Simulation summary

I6MnNa2 in Fm-3m, cubic by HSEsol (remark: another spin order may be lower) => total spin moment per formula unit 3.02 μB
CrMn2Rh9 in P4/mmm by DFT (r2SCAN) => total spin moment per formula unit 1.43 μB
FeRbS2 in Immm, orthorhombic by DFT (r2SCAN) => total spin moment per formula unit 0.00 μB
CaCuMgSe4V in R3m, rhombohedral by DFT (r2SCAN) (remark: the magnetic order is undecided) => total spin moment per formula unit 2.13 μB
Al5Co2Ni2Rh in P4mm, tetragonal by mBEEF (remark: doubtful; another spin order may be lower) => total spin moment per formula unit 1.52 μB
Mn2IrCo2PdGa2 in Fmm2 by DFT (r2SCAN) (remark: another spin order may be lower) => total spin moment per formula unit 10.13 μB
Cu3O8Ta2 in P-1, triclinic by r2SCAN+U => total spin moment per formula unit 0.00 μB
Mn5CoSiAs3 in Cmc21 by DFT (PBE) (remark: another spin order may be lower) => total spin moment per formula unit 11.13 μB
MnSb4 in C2/m, monoclinic by DFT (PBEsol) (remark: other calculations of this phase find no net moment) => total spin moment per formula unit 2.08 μB
RhSr in Pnma, orthorhombic by DFT (r2SCAN) => total spin moment per formula unit 0.00 μB
O2SbTi in Cmc21, orthorhombic by r2SCAN+U+rVV10 => total spin moment per formula unit 0.00 μB
Cu2ZnSnO4 in P2/c by r2SCAN+rVV10 => total spin moment per formula unit 0.00 μB
CdCuMg4O6 in P2/m, monoclinic by DFT (LDA) (remark: another spin order may be lower) => total spin moment per formula unit 1.00 μB
ScNiRuP2 in I-4m2 by DFT (r2SCAN) => total spin moment per formula unit 0.19 μB
Al3TaZr4 in I4/mcm, tetragonal by DFT (PBEsol) => total spin moment per formula unit 0.00 μB
CrN2Ti in P-3m1, trigonal by DFT (PBE) (remark: another spin order may be lower) => total spin moment per formula unit 2.38 μB
Ta9O21(AsO4) in I-4 by DFT (r2SCAN) => total spin moment per formula unit 0.00 μB
MgMnS2 in Cm, monoclinic by SCAN (remark: not the ground state) => total spin moment per formula unit 5.0 μB
AsMnRu in P4/nmm, tetragonal by DFT (r2SCAN) => total spin moment per formula unit 0.00 μB
AlAsNi14 in P4/mmm, tetragonal by DFT (r2SCAN) => total spin moment per formula unit 7.87 μB
CoNi4Pd4 in I4/mmm, tetragonal by HSE12s => total spin moment per formula unit 6.87 μB
Mn3Fe3PdNi in Cmcm by DFT (r2SCAN) (remark: another spin order may be lower) => total spin moment per formula unit 20.64 μB
InNaTe2 in I4/mcm, tetragonal by HSEsol => total spin moment per formula unit 0.00 μB
Cl6InSnTi in C2, monoclinic by r2SCAN+U+rVV10 => total spin moment per formula unit 1.00 μB
CaNb3O8 in Cm, monoclinic by DFT (r2SCAN) => total spin moment per formula unit 0.98 μB
Cd14La2Zn3 in R-3m, rhombohedral by DFT (r2SCAN) => total spin moment per formula unit 0.00 μB
BaCaF10Y2 in Cmc21, orthorhombic by r2SCAN+rVV10 => total spin moment per formula unit 0.00 μB
AgBr2Cs in I-4m2, tetragonal by r2SCAN+rVV10 => total spin moment per formula unit 0.00 μB
CrF2 (chromous fluoride) in P21/c, monoclinic by RPBE (remark: in its own antiferromagnetic order) => total spin moment per formula unit 0.00 μB
Li2FeCoO4 in I-4m2 by AM05 (remark: other calculations of this phase find no net moment) => total spin moment per formula unit 3.59 μB
GaIrOsTi in F-43m, cubic by DFT (r2SCAN) => total spin moment per formula unit 0.00 μB
Co8Fe4Ga3Ge in R-3m, rhombohedral by DFT (r2SCAN) => total spin moment per formula unit 21.22 μB